Calculated properties

Sc2ZrZn2 (P4/mbm) / r²SCAN / volume of the unit cell 199.3 Å³ / number of formula units Z 2 / volume per atom 19.93 Å³
In4Se3S (P3m1) / r2SCAN+D3(BJ) / volume of the unit cell 230.0 Å³ / number of formula units Z 1
PbHgSeTe (R3m) / vdW-DF / volume of the unit cell (hexagonal axes, 12 atoms) 396.2 Å³
CdPt5As (P4/mmm) / PBEsol / volume of the unit cell 112.6 Å³ / number of formula units Z 1 / volume per atom 16.08 Å³
CsCl-type CaHg / RPBE / volume of the unit cell (2 atoms) 57.68 Å³ / volume per atom 28.84 Å³
MgRuO4 (P2/c) / AM05 / volume of the unit cell (12 atoms) 129.9 Å³
KSeCN (potassium selenocyanate) (P21/c) / r2SCAN+rVV10 / volume of the unit cell 372.0 Å³ / number of atoms in the cell 16
LiBiO3 (R-3c) / PBE / volume of the unit cell (hexagonal axes, Z = 6) 372.0 Å³ / volume per atom 12.40 Å³
Co2Pd2Fe (R3m) / EAM (force field) / volume of the unit cell (hexagonal axes) 193.3 Å³ / number of atoms in the cell 15 / volume per atom 12.89 Å³
NbN (Fm-3m) / vdW-DF3-opt2 / volume of the unit cell 85.36 Å³ / number of atoms in the cell 8 / volume per atom 10.67 Å³
Ru2RhAl3 (P-3m1) / r²SCAN / volume of the unit cell 79.27 Å³ / number of atoms in the cell 6
SeMoO6 (P4/mmm) / PET-MAD-S 1.6 (machine-learned potential) / volume of the unit cell (Z = 1) 100.4 Å³ / volume per atom 12.55 Å³
InGaN2 (P-4m2) / LDA / volume of the unit cell 51.95 Å³ / number of formula units Z 1
BaSrSn (F-43m) / HSE06 / volume of the unit cell (12 atoms) 559.0 Å³ / volume per atom 46.58 Å³
K2MgZn2Se4 (C2/m) / SevenNet-l3i5 (machine-learned potential) / volume of the unit cell 469.1 Å³ / number of atoms in the cell 18
BaBiMnFeO5 (P4/nmm) / r²SCAN / volume of the unit cell 243.4 Å³ / number of formula units Z 2
ZnSe (zinc selenide) / r2SCAN+rVV10 / volume of the unit cell (Z = 4) 180.0 Å³
SrMn2Bi2 (P-3m1) / r²SCAN / volume of the unit cell (5 atoms) 150.6 Å³
In4PAs2Sb (P3m1) / r²SCAN / volume of the unit cell 235.2 Å³ / number of atoms in the cell 8
MoIr5 (Cmmm) / PET-OMat-S (machine-learned potential) / volume of the unit cell (Z = 2) 175.7 Å³
Cs2MgHgF6 (Fm-3m) / r2SCAN+rVV10 / volume of the unit cell (40 atoms) 652.0 Å³
H4MnS2Cl2 (C2/m) / rev-vdW-DF2 / volume of the unit cell (18 atoms) 295.3 Å³
Sr3CaN2Br2 (Pm) / PBEsol / volume of the unit cell (8 atoms) 183.3 Å³
SnBr2 (tin(II) bromide) (P-3m1) / vdW-DF-C09 / volume of the unit cell 98.01 Å³ / number of atoms in the cell 3 / volume per atom 32.67 Å³
KZr6Te2 (I4/mmm) / r2SCAN+rVV10 / volume of the unit cell (Z = 2) 452.5 Å³
InGa2Al3As6 (P1) / PET-OMAD-S (machine-learned potential) / volume of the unit cell 284.2 Å³ / number of atoms in the cell 12
GeSi5 (P3m1) / GFN1-xTB (tight binding) / volume of the unit cell 133.9 Å³ / number of formula units Z 1
CrCo3Rh5 (Imm2) / MACE-MPA-0 (machine-learned potential) / volume of the unit cell (18 atoms) 234.1 Å³
LiNiO2 (C2/c) / r2SCAN+U / volume of the unit cell 133.4 Å³ / number of formula units Z 4
BaSrPd2In2 (P-3m1) / r²SCAN / volume of the unit cell 171.3 Å³ / number of formula units Z 1 / volume per atom 28.55 Å³
Bi10Te3 (R-3m) / r2SCAN+D4 / volume of the unit cell (hexagonal axes, 39 atoms) 1393 Å³ / volume per atom 35.71 Å³
SnO2 (Fd-3m) / PBEsol / volume of the unit cell (Z = 16) 718.9 Å³